DFT results

Task: estimate the RPA@PBEsol result for Heusler AlTiZr₂ (remark: doubtful: it includes the strain energy of another functional's geometry).
Answer: formation enthalpy -0.15 eV atom⁻¹

Task: estimate the WC result for the lead zirconium tin oxide Pb₂ZrSnO₆ in Pmm2.
Answer: formation enthalpy -2.03 eV atom⁻¹

Task: estimate the PET-MAD-S 1.6 (machine-learned potential) result for Cd₃Hg₃S₂Te₄ in P3m1.
Answer: formation enthalpy -0.40 eV atom⁻¹

Task: estimate the DFT-PBEsol result for ordered Ge₁.₅Sn₁.₅C in R3m.
Answer: formation enthalpy 0.44 eV atom⁻¹

Task: estimate the r2SCAN+rVV10 result for CrITe in F-43m.
Answer: formation enthalpy -0.55 eV atom⁻¹

Task: estimate the r2SCAN+rVV10 result for molybdenum sulfoselenide in P-6m2.
Answer: formation enthalpy -0.86 eV atom⁻¹

Task: estimate the DFT-r2SCAN result for the lutetium beryllium silicide Lu₃Be₂Si₄ in C2/m.
Answer: formation enthalpy -0.67 eV atom⁻¹

Task: estimate the DFT (LDA) result for the aluminum bismuth selenide AlBiSe in P2₁/m (remark: doubtful: it includes the strain energy of another functional's geometry).
Answer: formation enthalpy -0.39 eV atom⁻¹

Q: What does DFT-HSE06 give for ClI₅K₂Mn in I4mm?
A: The formation enthalpy is -1.07 eV atom⁻¹.

Q: What does DFT-HSE06 give for CdPb₂S₂Se in C2?
A: The formation enthalpy is -0.58 eV atom⁻¹.

Task: estimate the DFT-r2SCAN result for RbBaYWO6 in F-43m.
Answer: formation enthalpy -2.98 eV atom⁻¹

Q: What does DFT-r2SCAN give for the calcium gallium niobium oxide Ca₂GaNbO₆ in I4/m?
A: The formation enthalpy is -2.99 eV atom⁻¹.